DFT results

DFT (r2SCAN) run on TiTaN (P3m1) finished: magnitude of e²qQ/h at the Ta site = 338 MHz, highest pure quadrupole resonance frequency of tantalum = 72.5 MHz, zz component of the N electric-field-gradient tensor in its principal axis system = -0.19 ×10²¹ V/m², η_Q(N) = 0.00, magnitude of e²qQ/h at the N site = 0.093 MHz, highest pure quadrupole resonance frequency of nitrogen = 0.070 MHz
r²SCAN+rVV10 run on Ba₂MgHfS₅ (Cmc2₁) finished: magnitude of e²qQ/h at the Hf site = 1663 MHz, highest pure quadrupole resonance frequency of hafnium = 344 MHz
DFT (r2SCAN) run on SrMg₂MnSe₄ (Cmcm) finished: magnitude of e²qQ/h at the Mg site = 2.91 MHz, highest pure quadrupole resonance frequency of magnesium = 0.858 MHz, zz component of the Mn electric-field-gradient tensor in its principal axis system = -0.63 ×10²¹ V/m², η_Q(Mn) = 0.13, magnitude of e²qQ/h at the Mn site = 5.01 MHz, highest pure quadrupole resonance frequency of manganese = 1.50 MHz
r²SCAN+rVV10 run on P₂NHF₄ (P2₁/c) finished: magnitude of e²qQ/h at the H site = 0.235 MHz, highest pure quadrupole resonance frequency of hydrogen = 0.184 MHz